Q: What does rev-vdW-DF2 give for Cs3AuI2 [#139]?
A: The formation energy is -1.31 eV per atom.

Task: estimate the HSE06, corrected for spin-orbit coupling result for AlB2-type UB2.
Answer: formation energy -0.73 eV per atom
In the lab, it shows a formation enthalpy of -39.3 kcal/mol (298 K).

Task: estimate the GGA-PBEsol result for CoPdPt6Ge4 [#6].
Answer: formation energy -0.34 eV per atom

Task: estimate the HSE06 hybrid DFT result for CsPt4O8 [C2/m].
Answer: formation energy -0.63 eV per atom

Q: What does GGA-PBEsol give for Al3Ga2NP4 [#44]?
A: The formation energy is -0.50 eV per atom.

Q: What does r2SCAN meta-GGA give for a random substitutional alloy of Cu2CdSiSe1.5S2.5 [#31]?
A: The formation energy is -0.57 eV per atom.

Q: What does r2SCAN meta-GGA give for Ti2Nb2WRu3 [#99]?
A: The formation energy is -0.44 eV per atom.

Task: estimate the r2SCAN meta-GGA result for LiZrSbS4 [#74].
Answer: formation energy -1.23 eV per atom